With r²SCAN + SOC, we obtain for Br₁₂PY₇ (R-3, No. 148) a spin splitting of the valence band of 0.00 meV, a linear-in-k valence-band spin-splitting parameter of 0.00 eV Å, a conduction-band spin splitting of 0.00 meV and a spin-splitting coefficient αCB of 0.00 eV Å.